Zn3CdSTe3 in R3m; r2SCAN meta-GGA; volume of the unit cell (hexagonal axes) 662.9 Å³; number of formula units Z 3
HfZr3Ta4Nb4 in Cm; r2SCAN meta-GGA; volume of the unit cell (24 atoms) 466.7 Å³; volume per atom 19.44 Å³
LuNi4Sn in F-43m; DFT (PBE); volume of the unit cell (24 atoms) 344.4 Å³
tantalum pentoxide (Ta2O5) in Fm-3m; HSEsol; volume of the unit cell (Z = 16) 1766 Å³